DFT results

Formula & Symmetry & Theory & Result \\
\hline
RbCaSbCl6 & P312 & optB86b-vdW & volume of the conventional unit cell 290.8 Å³; number of atoms in the cell 9 \\
half-Heusler TiNiSn & F-43m, no. 216 & MS2 & volume of the conventional unit cell 202.9 Å³; number of atoms in the cell 12; volume per atom 16.91 Å³ \\